First-principles data

Task: estimate the vdW-DF3-opt2 result for Hg2HfI6 (P1).
Answer: density 6.00 g/cm³

Q: What does DFT (r2SCAN) give for RbNiO2 (I-42d, tetragonal)?
A: The density is 4.59 g/cm³ and the cohesive energy is 4.02 eV/atom.